First-principles data

r2SCAN+rVV10 gives Ca3 Sb3 Sr2 in P6<sub>3</sub>/mcm a unit cell volume of 533.0 Å³ and a number of formula units Z of 2.
PBEsol gives B2 C2 Ce1 in P4/mbm a unit cell volume of 105.2 Å³ and a number of atoms in the cell of 10.
EAM (force field) predicts that PtAg2Cu5 in Cm has a cell volume V of 219.1 Å³ and a number of formula units Z of 2.
PBE gives Na3Si17 in Fd-3m a unit-cell volume (Z = 8) of 3232 Å³.
PBE predicts that CoNi6Al in P4/mmm has a cell volume V of 89.14 Å³, a number of formula units Z of 1 and a volume per atom of 11.14 Å³.
r2SCAN+rVV10 predicts that Ni2CoCuIn8 in P422 has a volume of the conventional unit cell of 219.7 Å³, a number of formula units Z of 1 and a volume per atom of 18.31 Å³.
r2SCAN gives C1 Sn1 Th3 in Pm-3m a unit-cell volume of 130.7 Å³ and a number of formula units Z of 1.
PBEsol predicts that Na<sub>2</sub>O (disodium oxide) in P4<sub>2</sub>/mnm has a volume of the unit cell (Z = 2) of 99.23 Å³ and a volume per atom of 16.54 Å³.